DFT results

crystal; symmetry; theory; result
Mo2Si3Ge; Amm2, No. 38; PET-OMAD-S (machine-learned potential); "unit cell volume 163.8 Å³; number of formula units Z 2"
FeAl(AsO4)2; C2/m; r2SCAN+U; "unit cell volume 265.4 Å³; number of formula units Z 2"
hexagonal close-packed technetium; -; DFT (r2SCAN); cell volume (2 atoms) 28.42 Å³
ordered Cd0.5Zn0.5S; P3m1, No. 156; DFT-PBE; "unit cell volume 369.7 Å³; number of atoms in the cell 16"
vanadium(V) oxide (V2O5); I4/mmm, No. 139; DFT-PBE; "cell volume V 220.1 Å³; number of atoms in the cell 14; volume per atom 15.72 Å³"
CdHgSeTe; P3m1; DFT-PBE; "unit cell volume 133.2 Å³; number of formula units Z 1"
Na2Mg3Pb2; C2/m, No. 12; DFT (r2SCAN); "cell volume 376.9 Å³; number of atoms in the cell 14"
RbInSe; P21/m, No. 11; PET-MAD-S 1.6 (machine-learned potential); unit-cell volume (Z = 2) 202.2 Å³